Simulation summary

1. Sn3MgO4 [P4mm]: PBE+D3(BJ) unit cell volume (Z = 1) 138.2 Å³
2. W2MoS6 [Cm]: r²SCAN+D3(BJ) unit cell volume (18 atoms) 322.7 Å³
3. BeCuTl2F6 [P21/m]: r2SCAN meta-GGA unit cell volume 334.6 Å³, number of formula units Z 2
4. Al7Co [Fm-3m]: DFT (PBEsol) unit cell volume (Z = 4) 471.4 Å³, volume per atom 14.73 Å³
5. Ti2SrO5 [C2]: r2SCAN meta-GGA unit cell volume 586.6 Å³, number of formula units Z 6
6. CuPSe [Pnma]: DFT (PBEsol) unit cell volume 227.4 Å³, number of formula units Z 4, volume per atom 18.95 Å³
7. AlSc6N7 [C2/m]: r²SCAN+D3(BJ) unit cell volume 303.9 Å³, number of atoms in the cell 28
8. Cu3VS4 [I-42m]: r2SCAN meta-GGA unit cell volume 283.5 Å³, number of atoms in the cell 16
9. Ni3Pt2Fe3 [P-4m2]: DFT (PBEsol) unit cell volume 96.49 Å³, number of formula units Z 1
10. Cu3Er2RbSe5 [Cmcm]: r2SCAN meta-GGA unit cell volume 999.2 Å³, number of atoms in the cell 44
11. Ti2O3 [Im-3m]: r2SCAN meta-GGA unit cell volume (Z = 10) 552.0 Å³
12. Pd2Se2TeS [P21]: revTPSS unit cell volume 284.1 Å³, number of formula units Z 2
13. PtCs2ClF5 [I4mm]: DFT (PBEsol) unit cell volume 393.5 Å³, number of formula units Z 2
14. hexagonal FeLuO3 [P63cm]: DFT (PBE) unit cell volume 361.0 Å³, number of atoms in the cell 30, volume per atom 12.03 Å³
15. β-Nb2C [P-31m]: PET-MAD-S 1.6 (machine-learned potential) unit cell volume (9 atoms) 127.1 Å³, volume per atom 14.12 Å³
16. Be [P63/mmc]: DFT (PBEsol) unit cell volume (2 atoms) 15.71 Å³
17. MoWSe4 [P-3m1]: GFN1-xTB (tight binding) unit cell volume 231.9 Å³, number of formula units Z 2
18. InCu3K2F12 [C2/m]: r2SCAN meta-GGA unit cell volume 536.0 Å³, number of atoms in the cell 36
19. NiCo3Mo2Si6 [Pm]: DFT (PBEsol) unit cell volume 159.8 Å³, number of formula units Z 1, volume per atom 13.32 Å³
20. InScS2 [P63/mmc]: PET-OMAD-S (machine-learned potential) unit cell volume 171.5 Å³, number of formula units Z 2
21. Ge2SnC2 [Ima2]: PET-MAD-S 1.6 (machine-learned potential) unit cell volume (Z = 4) 330.2 Å³, volume per atom 16.51 Å³
22. AuEuSb [P63/mmc]: DFT (PBE) unit cell volume 162.7 Å³, number of formula units Z 2
23. PbCsBr3 [I4/mcm]: MACE-MPA-0 (machine-learned potential) unit cell volume (Z = 4) 846.7 Å³
24. zinc-blende InSb [F-43m]: vdW-DF3-opt2 unit cell volume (Z = 4) 283.9 Å³, volume per atom 35.49 Å³
25. LuSi [Cmcm]: HSE06 hybrid DFT unit cell volume 160.7 Å³, number of atoms in the cell 8, volume per atom 20.09 Å³
26. FeBC [P63mc]: PET-OMat-S (machine-learned potential) unit cell volume 46.65 Å³, number of atoms in the cell 6
27. YbKBr3 [Pm-3m]: r2SCAN meta-GGA unit cell volume (Z = 1) 175.2 Å³, volume per atom 35.04 Å³
28. HfTi5CN5 [P3m1]: SevenNet-0 (machine-learned potential) unit cell volume (Z = 1) 120.7 Å³
29. hexagonal Ge2Sb2Te5: BEEF-vdW unit cell volume (9 atoms) 296.6 Å³
30. CuAgBaO4 [Amm2]: r²SCAN+rVV10 unit cell volume 224.6 Å³, number of formula units Z 2, volume per atom 16.04 Å³
31. rock-salt ZnO [Fm-3m]: PET-MAD-S 1.6 (machine-learned potential) unit cell volume (8 atoms) 77.49 Å³, volume per atom 9.686 Å³
32. AlZnNi4Zr2 [P-3m1]: SevenNet-0 (machine-learned potential) unit cell volume 118.3 Å³, number of atoms in the cell 8